Calculated properties

1. Ti<sub>3</sub>MoAl (Cmcm): r2SCAN interband imaginary permittivity ε″ at 3 eV 20, interband imaginary permittivity ε″ at 5 eV 8.3
2. Zr<sub>2</sub>PdGa<sub>8</sub> (P4/mmm): r2SCAN interband imaginary permittivity ε″ at 3 eV 21, interband imaginary permittivity ε″ at 5 eV 11
3. Sc<sub>2</sub>PtAuGe<sub>2</sub> (P3m1): r2SCAN interband imaginary permittivity ε″ at 3 eV 16, interband imaginary permittivity ε″ at 5 eV 11
4. MgTiNi<sub>2</sub>Sn<sub>2</sub> (R3m): r2SCAN interband imaginary permittivity ε″ at 0.5 eV 47, interband imaginary permittivity ε″ at 0.75 eV 33, interband imaginary permittivity ε″ at 1 eV 19, interband imaginary permittivity ε″ at 1.25 eV 11, interband imaginary permittivity ε″ at 1.5 eV 13, interband imaginary permittivity ε″ at 2 eV 21
5. Ag5Al4 (C2/m): r2SCAN interband imaginary permittivity ε″ at 0.5 eV 73, interband imaginary permittivity ε″ at 0.75 eV 55, interband imaginary permittivity ε″ at 1 eV 38, interband imaginary permittivity ε″ at 1.25 eV 33, interband imaginary permittivity ε″ at 1.5 eV 30, interband imaginary permittivity ε″ at 2 eV 20
6. V<sub>3</sub>C<sub>2</sub>As (P6<sub>3</sub>/mmc): r2SCAN interband imaginary permittivity ε″ at 0.5 eV 92, interband imaginary permittivity ε″ at 0.75 eV 44, interband imaginary permittivity ε″ at 1 eV 43, interband imaginary permittivity ε″ at 1.25 eV 37, interband imaginary permittivity ε″ at 1.5 eV 33, interband imaginary permittivity ε″ at 2 eV 15
7. ZrAg<sub>2</sub>Zn<sub>3</sub> (P4/mmm): r2SCAN interband imaginary permittivity ε″ at 3 eV 11, interband imaginary permittivity ε″ at 5 eV 5.9
8. LaRh<sub>3</sub>GeB (Cmcm): r2SCAN interband imaginary permittivity ε″ at 3 eV 14, interband imaginary permittivity ε″ at 5 eV 8.6
9. Sc<sub>2</sub>MgRh<sub>2</sub> (Immm): r2SCAN interband imaginary permittivity ε″ at 3 eV 17, interband imaginary permittivity ε″ at 5 eV 8.8
10. La<sub>8</sub>SbAs<sub>3</sub>Te<sub>4</sub> (R-3m): r2SCAN+rVV10 interband imaginary permittivity ε″ at 3 eV 6.9, interband imaginary permittivity ε″ at 5 eV 8.5
11. CaScIn<sub>4</sub>O<sub>8</sub> (R3m): r2SCAN interband imaginary permittivity ε″ at 3 eV 0.70, interband imaginary permittivity ε″ at 5 eV 0.95
12. Y<sub>2</sub>MgAu<sub>4</sub>Si<sub>3</sub> (P-4m2): r2SCAN interband imaginary permittivity ε″ at 3 eV 13, interband imaginary permittivity ε″ at 5 eV 8.0